A self-trapped hole in Ag2GaBO4 (I-4) was studied in r²SCAN, where its trapping energy equals 0.61 eV, its level above valence band equals 1.40 eV, its distortion energy equals 0.79 eV and its hopping barrier equals 0.29 eV.
tetragonal ReNa$_{2}$F$_{6}$ (P4$_{2}$/mnm, no. 136) was studied in r²SCAN, where its mean electron mass equals 44.00 m_e.
Within r²SCAN, tetragonal W$_{6}$VTi (P4/mmm, no. 123) is found to have a computed band gap with spin-orbit coupling of 0.00 eV.
rhombohedral Sc$_{4}$TeS$_{2}$ (R$\bar{3}$m, no. 166) was studied in r2SCAN+rVV10, where its volume equals 20.8 Å³/atom.
AgTiO3 (P-1) was studied in r²SCAN, where its elastic constant (C45) equals 3.2 GPa, its elastic constant (C46) equals -0.9 GPa and its elastic constant (C56) equals 7.1 GPa.
Within HSE06 + spin-orbit coupling, holes in Zr3O3N2 (Cm) is found to have a Seebeck coefficient at 600 K (doping 1e+18 per cm³) of 734 μV/K, a Seebeck coefficient at 600 K (doping 1e+19 per cm³) of 536 μV/K, a Seebeck coefficient at 600 K (doping 1e+20 per cm³) of 337 μV/K and a Seebeck coefficient at 600 K (doping 1e+21 per cm³) of 136 μV/K.
Within r2SCAN with HSE06 band edges, the point defect Ge$_\text{i}$ in orthorhombic Sn$_{7}$GeO$_{16}$ (Immm, no. 71) (in the growth environment that most promotes this defect) (remark: further charges may be stable) is found to have a formation energy with Fermi level at valence band top (charge +4) of -6.75 eV and a formation energy with Fermi level at valence band top (charge 0) of 3.88 eV.
Within GGA-PBEsol, the (010) surface plane of monoclinic TlSrO$_{2}$Br (P2$_{1}$/m, no. 11) (8.7 Å thick film) is found to have a surface electron affinity of 3.56 eV.